{"formula": "Sr₂NiTeO₆", "sg": "I4/m, tetragonal", "xc": "GGA-PBE", "remark": "not the ground state", "unit cell volume (Z = 2) [Å³]": 255.9, "volume per atom [Å³]": 12.79}
{"formula": "PtCo4", "sg": "I4/m", "xc": "GGA-PBEsol", "unit cell volume (Z = 2) [Å³]": 114.2}